r2SCAN run on LaNiAuSi2 (space group I-4m2) finished: ρλ along the worst axis = 15.7 ×10⁻¹⁶ Ω m²
r2SCAN+rVV10 run on La4BiSb2Se (space group P2/m) finished: ρλ along the worst axis = 34.0 ×10⁻¹⁶ Ω m²
r2SCAN+rVV10 run on K4NaPa3Se8 (space group R-3m) finished: ρλ along the worst axis = 765 ×10⁻¹⁶ Ω m², spin polarization P of the electric current = 100 %
r2SCAN run on Ba4AgAu (space group P4/mmm) finished: ρλ along the worst axis = 28.5 ×10⁻¹⁶ Ω m², spin polarization P of the electric current = -18 %
r2SCAN run on Ni7Pt5 (space group P2) finished: ρλ along the worst axis = 12.3 ×10⁻¹⁶ Ω m², spin polarization P of the electric current = 22 %
r2SCAN run on copper indium disulfide (space group P3m1) finished: ρλ along the worst axis = 335 ×10⁻¹⁶ Ω m²
r2SCAN run on ScZrZnIn (space group Pmmm) finished: ρλ along the worst axis = 56.5 ×10⁻¹⁶ Ω m²
r2SCAN+rVV10 run on tetradymite-type Hf2PTe2 (space group R-3m) finished: ρλ along the worst axis = 119 ×10⁻¹⁶ Ω m²
r2SCAN run on YRhPd2B (space group P4/mmm) finished: ρλ along the worst axis = 15.3 ×10⁻¹⁶ Ω m²
r2SCAN run on La2Ni2Zn (space group C2/c) finished: ρλ along the worst axis = 28.8 ×10⁻¹⁶ Ω m²
r2SCAN run on Tl2Ag2F7 (space group Cmmm) finished: ρλ along the worst axis = 152 ×10⁻¹⁶ Ω m²
r2SCAN run on Sc2Co3Ga4 (space group Fmmm) finished: ρλ along the worst axis = 35.3 ×10⁻¹⁶ Ω m²